Computed values

formula, space group, theory, remark, conventional cell volume [Å³], number of atoms in the cell
HfSiO4 (hafnium orthosilicate), #216, hybrid DFT (HSE06), doubtful, 550.6, 24